DFT results

formula	space group	theory	calculated bandgap energy [eV]	experiment
SrGa2O4	I-4	HSE06	4.88	SrGa2O4 (phase not stated): optical gap 4.7 eV (optical absorption)
diamond cubic Si	Fd-3m	rSCAN	0.77	band gap 1.12 eV (adamantine, 300 K)